With DFT (r2SCAN), we obtain for TbRhSn in P6̄2m a phonon energy at 50% accumulation of the 77 K electrical resistivity of 3.1 meV.
Calculations on Heusler LuCu₂In with DFT (r2SCAN) yield a phonon energy at 50% accumulation of the 77 K electrical resistivity of 9.1 meV.
Calculations on Pt₅ZnP in P4/mmm with DFT (r2SCAN) yield a phonon energy at 50% accumulation of the 77 K electrical resistivity of 9.5 meV.
Calculations on ScAu₄ in I4/m with DFT (r2SCAN) yield a phonon energy at 50% accumulation of the 77 K electrical resistivity of 8.6 meV.
With PBEsol + spin-orbit coupling, we obtain for Hf2Zr2C3 in C2/m a phonon energy at 50% accumulation of the 77 K electrical resistivity of 19 meV.
With PBEsol + spin-orbit coupling, we obtain for WAl12 in Im-3 a phonon energy at 50% accumulation of the 77 K electrical resistivity of 19 meV.
With DFT (r2SCAN), we obtain for ThRhGa in P6̄2m a phonon energy at 50% accumulation of the 77 K electrical resistivity of 11 meV.
Calculations on AuCu3-type LaTl₃ with PBEsol + spin-orbit coupling yield a phonon energy at 50% accumulation of the 77 K electrical resistivity of 6.8 meV.
Calculations on BaIr2B2 in I4/mmm with DFT (r2SCAN) yield a phonon energy at 50% accumulation of the 77 K electrical resistivity of 12 meV.
Calculations on TiNbC₂ in P4/mmm with DFT (r2SCAN) yield a phonon energy at 50% accumulation of the 77 K electrical resistivity of 22 meV.
Calculations on CaLa₄Te₅ in I4/mmm with PBEsol + spin-orbit coupling yield a phonon energy at 50% accumulation of the 77 K electrical resistivity of 9.1 meV.
Calculations on CsRu₂As₂ in I4/mmm with DFT (r2SCAN) yield a phonon energy at 50% accumulation of the 77 K electrical resistivity of 9.5 meV.
With DFT (r2SCAN), we obtain for SmAg₂Si₂ in I4/mmm a phonon energy at 50% accumulation of the 77 K electrical resistivity of 12 meV.
With DFT (r2SCAN), we obtain for Sc₃Zn₃N in Fd3̄m a phonon energy at 50% accumulation of the 77 K electrical resistivity of 20 meV.